Calculated properties

crystal  space group  system  method  remark  result
amorphous SiC:H (7 at.% Si, 53 at.% C and 40 at.% H, ρ = 1.927 g/cm³)  -  -  r2SCAN+rVV10  a learned potential made the glass  pressure in the simulation cell 6.1 GPa
Ga3NiRh2Zr3  P-62m, hexagonal  -  r2SCAN  -  principal EFG component V_zz at the Zr site 4.51 ×10²¹ V/m²; EFG asymmetry parameter η at the Zr site 0.22; Zr quadrupolar coupling magnitude 19.2 MHz; highest nuclear quadrupole resonance frequency of zirconium 5.70 MHz; principal EFG component V_zz at the Ni site 3.22 ×10²¹ V/m²; EFG asymmetry parameter η at the Ni site 0.00
CrB-type BNb  Cmcm, orthorhombic  P substitutional on B (P_B), substitution level 1/14  r2SCAN+SOC  doubtful: it includes the strain energy of another functional's geometry  substitutional energy 0.7 eV
MoNbO4  P2/c, monoclinic  -  r2SCAN+U with independent particles and r2SCAN+U's gap, where absorption reaches 1 per μm  by direct transitions alone, 0.30 eV above the indirect gap  photon energy at α = 1 × 10⁴ cm⁻¹ 2.21 eV